Computed values

Calculations on Li2PbCdF8 (space group Cmmm) with r²SCAN yield a b-axis hole effective mass of 0.82 m_e and a hole effective mass along the c axis of 40 m_e. With r²SCAN, we obtain for rhombohedral RbSn2(AsO4)3 (space group R-3c) a hole effective mass in the ab plane of 4.2 m_e and a hole effective mass along the c axis of 10 m_e. Calculations on trigonal FrLu3F10 (space group P3m1) with r²SCAN yield a hole effective mass along the c axis of 2.2 m_e. Calculations on orthorhombic CsTaS3 (space group Pnma) with r2SCAN+rVV10 yield a hole effective mass along the c axis of 1.8 m_e, a b-axis hole effective mass of 1.9 m_e and a hole eff. mass (a direction) of 11 m_e. Calculations on orthorhombic CsSiB3O7 (space group Pna21) with r²SCAN yield a b-axis hole effective mass of 5.2 m_e, a hole effective mass along the c axis of 5.4 m_e and a hole eff. mass (a direction) of 9.5 m_e. Calculations on monoclinic BaVWO6 (space group C2) with r2SCAN+U yield a m_h* at 20° from [10−1] of 5.9 m_e, a m_h* at 14° from [101] of 23 m_e and a b-axis hole effective mass of 24 m_e. Calculations on orthorhombic Na3VOS3 (space group Pnma) with r²SCAN yield a b-axis hole effective mass of 3.0 m_e, a hole effective mass along the c axis of 5.5 m_e and a hole eff. mass (a direction) of 7.1 m_e. Calculations on monoclinic BaInTaO5 (space group C2/c) with r²SCAN yield a hole effective mass at 8° from the normal to the ab plane of 2.0 m_e, a b-axis hole effective mass of 6.2 m_e and a m_h* (8° from a) of 6.2 m_e. With r2SCAN+rVV10, we obtain for trigonal SrAg2TeSe (space group P3m1) a hole effective mass in the ab plane of 0.44 m_e and a hole effective mass along the c axis of 1.2 m_e. With r2SCAN+rVV10, we obtain for rhombohedral Sc2GeI2 (space group R-3m) a hole effective mass in the ab plane of 0.44 m_e and a hole effective mass along the c axis of 8.2 m_e. Calculations on monoclinic CdInGaTe2Se2 (space group C2) with r2SCAN+rVV10 yield a m_h* (2° from a) of 0.18 m_e, a b-axis hole effective mass of 0.81 m_e and a hole effective mass at 2° from the normal to the ab plane of 2.8 m_e. With r2SCAN+rVV10, we obtain for CsLiPbCl6 (space group P312) a hole effective mass in the ab plane of 6.0 m_e. Calculations on triclinic C18H28CoF6O6 (space group P-1) with r2SCAN+rVV10 yield a hole eff. mass (a direction) of 16 m_e. With r2SCAN+U, we obtain for orthorhombic FeScO3 (space group Pnma) a hole eff. mass (a direction) of 1.1 m_e and a hole effective mass along the c axis of 1.2 m_e. Calculations on monoclinic CsKUS3 (space group C2/c) with r2SCAN+rVV10 yield a hole effective mass at 5° from the normal to the ab plane of 7.8 m_e and a m_h* (5° from a) of 11 m_e. Calculations on rhombohedral ZrHSeI (space group R3m) with r2SCAN+rVV10 yield a hole effective mass in the ab plane of 0.77 m_e and a hole effective mass along the c axis of 1.8 m_e. Calculations on tetragonal LiGdS2 (space group I41/amd) with r²SCAN yield a hole effective mass in the ab plane of 1.0 m_e and a hole effective mass along the c axis of 1.3 m_e. With r2SCAN+rVV10, we obtain for orthorhombic ZnPd(NH3)4(C2O4)2·4H2O (space group I222) a hole eff. mass (a direction) of 4.9 m_e. With r2SCAN+U, we obtain for rhombohedral K2MnW3O12 (space group R-3m) a hole effective mass in the ab plane of 2.6 m_e and a hole effective mass along the c axis of 5.1 m_e. With r²SCAN, we obtain for monoclinic RbNaMoO4 (space group P21/m) a b-axis hole effective mass of 2.6 m_e. Calculations on monoclinic Ga2Ge2O7 (space group C2/m) with r²SCAN yield a m_h* (37° from a) of 1.5 m_e, a b-axis hole effective mass of 2.9 m_e and a hole effective mass at 37° from the normal to the ab plane of 4.6 m_e. With r²SCAN, we obtain for hexagonal La4NS3Cl3 (space group P63mc) a hole effective mass in the ab plane of 3.8 m_e and a hole effective mass along the c axis of 0.53 m_e. Calculations on orthorhombic KNa2IrN2 (space group Pnnm) with r²SCAN yield a hole effective mass along the c axis of 0.60 m_e, a hole eff. mass (a direction) of 11 m_e and a b-axis hole effective mass of 45 m_e. With r2SCAN+rVV10, we obtain for triclinic C12H16F4O4 (space group P-1) a m_h* at 19° from [111] of 18 m_e and a m_h* at 13° from [11−1] of 39 m_e. Calculations on RbTaWO6 (space group Ima2) with r²SCAN yield a hole eff. mass (a direction) of 1.4 m_e, a b-axis hole effective mass of 3.8 m_e and a hole effective mass along the c axis of 7.0 m_e. With r2SCAN+rVV10, we obtain for monoclinic Tl2In3Br5 (space group C2/m) a hole mass 13° off the c-axis of 0.38 m_e and a hole effective mass perpendicular to that direction of 0.36 m_e. With r2SCAN+rVV10, we obtain for Ag2CuBrCl2 (space group Cmc21) a hole effective mass along the c axis of 2.2 m_e, a hole eff. mass (a direction) of 2.7 m_e and a b-axis hole effective mass of 7.7 m_e. Calculations on monoclinic Na2SbB3O8 (space group P21/c) with r²SCAN yield a m_h* (25° from a) of 14 m_e, a m_h* at 7° from [101] of 17 m_e and a b-axis hole effective mass of 32 m_e. With r²SCAN, we obtain for calcium titanate-type magnesium aluminate a hole eff. mass (a direction) of 0.73 m_e, a hole effective mass along the c axis of 5.2 m_e and a b-axis hole effective mass of 28 m_e. With r²SCAN, we obtain for monoclinic Zn2AsPO7 (space group Cm) a b-axis hole effective mass of 1.1 m_e, a m_h* at 17° from [101] of 1.2 m_e and a m_h* at 3° from [10−1] of 6.1 m_e. With r2SCAN+rVV10, we obtain for monoclinic CsRbIn2Cl4 (space group P2/m) a b-axis hole effective mass of 2.0 m_e, a hole mass 8° off the c-axis of 2.9 m_e and a hole effective mass at 8° from the normal to the bc plane of 3.3 m_e. With r2SCAN+U+rVV10, we obtain for trigonal Mg4NiO4(OH)2 (space group P-3m1) a hole effective mass in the ab plane of 1.8 m_e.